When ZrPd2Zn in Pmmn is calculated with r2SCAN, the elastic stiffness C44 is 36.2 GPa, the elastic stiffness C55 is 27.0 GPa and the elastic stiffness C66 is 34.1 GPa.

We ran r2SCAN on KLiCrO4 in Pna21 and found that its hole effective mass along the a axis is 4.7 mₑ.

When La2IrPt3Ge4 in P-4m2 is calculated with r2SCAN, the abs(m_spin) on Ir (SOC) is 0.12 μ_B and the total spin magnetic moment with spin-orbit coupling is 0.24 μB per formula unit.

When CaScPt2 in P4/mmm is calculated with r2SCAN, the K_0 is 101 GPa.